Computed values

Crystal; Symmetry; Method; Result
S4 Y6 Zn1; Cmcm, #63; r2SCAN; "principal component of the electric field gradient at the zinc site 1.63 ×10²¹ V/m²; asymmetry parameter of the electric field gradient at Zn 0.78; Zn quadrupolar coupling constant CQ (absolute value) 4.80 MHz; highest Zn NQR frequency 1.32 MHz"
C12H14ClNO2S; P-1, #2; r2SCAN+rVV10; "principal component of the electric field gradient at the nitrogen site -7.08 ×10²¹ V/m²; asymmetry parameter of the electric field gradient at N 0.53; N quadrupolar coupling constant CQ (absolute value) 3.50 MHz; highest N NQR frequency 3.09 MHz; principal component of the electric field gradient at the sulfur site 19.6 ×10²¹ V/m²; asymmetry parameter of the electric field gradient at S 0.97"
In8 La2 Mg1; P4/mmm, #123; r2SCAN; "principal component of the electric field gradient at the lanthanum site -1.96 ×10²¹ V/m²; asymmetry parameter of the electric field gradient at La 0.00; La quadrupolar coupling constant CQ (absolute value) 9.78 MHz; highest La NQR frequency 2.10 MHz; principal component of the electric field gradient at the magnesium site -0.31 ×10²¹ V/m²; asymmetry parameter of the electric field gradient at Mg 0.00"
Mo1 O6 W1; Amm2, #38; r2SCAN; "principal component of the electric field gradient at the tungsten site -18.0 ×10²¹ V/m²; asymmetry parameter of the electric field gradient at W 0.79; principal component of the electric field gradient at the molybdenum site -8.57 ×10²¹ V/m²; asymmetry parameter of the electric field gradient at Mo 0.80; Mo quadrupolar coupling constant CQ (absolute value) 4.56 MHz; highest Mo NQR frequency 1.25 MHz"
Ac2 Co1 Si3; Fmmm, #69; r2SCAN; "principal component of the electric field gradient at the cobalt site -9.39 ×10²¹ V/m²; asymmetry parameter of the electric field gradient at Co 0.79; Co quadrupolar coupling constant CQ (absolute value) 95.4 MHz; highest Co NQR frequency 19.1 MHz"
La1 Mg3 Ni8; R3m, #160; r2SCAN; "principal component of the electric field gradient at the lanthanum site -1.67 ×10²¹ V/m²; asymmetry parameter of the electric field gradient at La 0.00; La quadrupolar coupling constant CQ (absolute value) 8.33 MHz; highest La NQR frequency 1.78 MHz"
TlIn2AcBr6; R3; r2SCAN+rVV10; "principal component of the electric field gradient at the thallium site 4.30 ×10²¹ V/m²; asymmetry parameter of the electric field gradient at Tl 0.00; principal component of the electric field gradient at the actinium site 16.2 ×10²¹ V/m²; asymmetry parameter of the electric field gradient at Ac 0.00"
Au2 In2 Mg5 Pd1; P4/mbm, #127; r2SCAN; "principal component of the electric field gradient at the palladium site -7.48 ×10²¹ V/m²; asymmetry parameter of the electric field gradient at Pd 0.00; Pd quadrupolar coupling constant CQ (absolute value) 119 MHz; highest Pd NQR frequency 35.8 MHz; principal component of the electric field gradient at the indium site 5.67 ×10²¹ V/m²; asymmetry parameter of the electric field gradient at In 0.70"
In2 Sr1 Y1; P4/mmm, #123; r2SCAN; "principal component of the electric field gradient at the indium site -3.85 ×10²¹ V/m²; asymmetry parameter of the electric field gradient at In 0.59; In quadrupolar coupling constant CQ (absolute value) 71.8 MHz; highest In NQR frequency 11.6 MHz"
Al1 O6 Sc1 Y2; P21/c, #14; r2SCAN; "principal component of the electric field gradient at the yttrium site -7.90 ×10²¹ V/m²; asymmetry parameter of the electric field gradient at Y 0.37; principal component of the electric field gradient at the scandium site -0.80 ×10²¹ V/m²; asymmetry parameter of the electric field gradient at Sc 0.81; Sc quadrupolar coupling constant CQ (absolute value) 4.23 MHz; highest Sc NQR frequency 0.843 MHz"
Br2 Na5 S4 Ta1; Amm2, #38; r2SCAN+rVV10; "principal component of the electric field gradient at the tantalum site -8.45 ×10²¹ V/m²; asymmetry parameter of the electric field gradient at Ta 0.09; Ta quadrupolar coupling constant CQ (absolute value) 647 MHz; highest Ta NQR frequency 139 MHz; principal component of the electric field gradient at the bromine site 5.30 ×10²¹ V/m²; asymmetry parameter of the electric field gradient at Br 0.35"
Ca1 Eu2 O6 Re1; P21/c, #14; r2SCAN; "principal component of the electric field gradient at the calcium site -0.56 ×10²¹ V/m²; asymmetry parameter of the electric field gradient at Ca 0.28; Ca quadrupolar coupling constant CQ (absolute value) 0.550 MHz; highest Ca NQR frequency 0.117 MHz; principal component of the electric field gradient at the rhenium site -8.32 ×10²¹ V/m²; asymmetry parameter of the electric field gradient at Re 0.92"
Au2 Bi2 In1; P63/mmc, #194; r2SCAN+rVV10; "principal component of the electric field gradient at the indium site 4.84 ×10²¹ V/m²; asymmetry parameter of the electric field gradient at In 0.00; In quadrupolar coupling constant CQ (absolute value) 90.4 MHz; highest In NQR frequency 15.1 MHz; principal component of the electric field gradient at the bismuth site 10.7 ×10²¹ V/m²; asymmetry parameter of the electric field gradient at Bi 0.00"
Ge2 Pd1 Y1 Zn1; I-4m2, #119; r2SCAN; "principal component of the electric field gradient at the yttrium site 1.29 ×10²¹ V/m²; asymmetry parameter of the electric field gradient at Y 0.00; principal component of the electric field gradient at the palladium site -2.43 ×10²¹ V/m²; asymmetry parameter of the electric field gradient at Pd 0.00; Pd quadrupolar coupling constant CQ (absolute value) 38.8 MHz; highest Pd NQR frequency 11.6 MHz"
Cd(BrO3)2·2H2O; P212121, #19; r2SCAN+rVV10; "principal component of the electric field gradient at the cadmium site -3.97 ×10²¹ V/m²; asymmetry parameter of the electric field gradient at Cd 0.77"
Mo2 Se3 Te1; Pm, #6; r2SCAN+rVV10; "principal component of the electric field gradient at the tellurium site 44.8 ×10²¹ V/m²; asymmetry parameter of the electric field gradient at Te 0.52"
CsSr(CO3)2; C2/c; r2SCAN; "principal component of the electric field gradient at the cesium site 3.21 ×10²¹ V/m²; asymmetry parameter of the electric field gradient at Cs 0.64; Cs quadrupolar coupling constant CQ (absolute value) 0.267 MHz; highest Cs NQR frequency 0.055 MHz; principal component of the electric field gradient at the strontium site -2.99 ×10²¹ V/m²; asymmetry parameter of the electric field gradient at Sr 0.35"
C11H7ClFN3O; Cc; r2SCAN+rVV10; "principal component of the electric field gradient at the oxygen site -15.6 ×10²¹ V/m²; asymmetry parameter of the electric field gradient at O 0.13; O quadrupolar coupling constant CQ (absolute value) 9.68 MHz; highest O NQR frequency 2.89 MHz; principal component of the electric field gradient at the chlorine site 34.8 ×10²¹ V/m²; asymmetry parameter of the electric field gradient at Cl 0.09"
F6 Ga1 Na1 Zn1; P-31c, #163; r2SCAN; "principal component of the electric field gradient at the fluorine site -7.64 ×10²¹ V/m²; asymmetry parameter of the electric field gradient at F 0.88"
As1 H2 Sc1 Sr1; Cmcm, #63; r2SCAN; "principal component of the electric field gradient at the hydrogen site 0.27 ×10²¹ V/m²; asymmetry parameter of the electric field gradient at H 0.03; H quadrupolar coupling constant CQ (absolute value) 0.019 MHz; highest H NQR frequency 0.014 MHz"
Al3 Au6 Ga1; P21/m, #11; r2SCAN; "principal component of the electric field gradient at the gallium site -2.49 ×10²¹ V/m²; asymmetry parameter of the electric field gradient at Ga 0.74; Ga quadrupolar coupling constant CQ (absolute value) 10.3 MHz; highest Ga NQR frequency 5.61 MHz"
Rb2 S1 Te2 V1; P-1, #2; r2SCAN+rVV10; "principal component of the electric field gradient at the vanadium site 7.82 ×10²¹ V/m²; asymmetry parameter of the electric field gradient at V 0.29; V quadrupolar coupling constant CQ (absolute value) 9.83 MHz; highest V NQR frequency 2.09 MHz; principal component of the electric field gradient at the sulfur site -2.32 ×10²¹ V/m²; asymmetry parameter of the electric field gradient at S 0.73"
Rb2 S2 Se2 U1; Immm, #71; r2SCAN+rVV10; "principal component of the electric field gradient at the sulfur site 1.46 ×10²¹ V/m²; asymmetry parameter of the electric field gradient at S 0.89; S quadrupolar coupling constant CQ (absolute value) 2.44 MHz; highest S NQR frequency 1.37 MHz"
Na6Fe2(CO3)4(SO4); Fddd; r2SCAN+U; "principal component of the electric field gradient at the iron site 17.6 ×10²¹ V/m²; asymmetry parameter of the electric field gradient at Fe 0.50; principal component of the electric field gradient at the carbon site 3.10 ×10²¹ V/m²; asymmetry parameter of the electric field gradient at C 0.08; principal component of the electric field gradient at the sulfur site 0.013 ×10²¹ V/m²; asymmetry parameter of the electric field gradient at S 0.82"